First-principles data

| Compound | Symmetry | Method | Highest spin magnetic moment μ_spin in any atom-centred sphere with 4f moments left out [μB] |
|---|---|---|---|
| Ba2HoCu3O7 | Pmmm | DFT (r2SCAN) | 0.43 |